First-principles data

According to r2SCAN meta-GGA, ordered Zr0.75Ti0.25Sb (space group P-6m2) (P-6m2 ordering, 0% unlike pairs) has a theoretical density of 6.949 g/cm^3, an average nearest-neighbor distance of 2.857 Å, a unit-cell edge length a of 4.083 Å and a c-axis length of 26.77 Å.
At the r2SCAN+rVV10 level, La8Bi3Sb3 (space group C2) shows a theoretical density of 7.50 g/cm^3.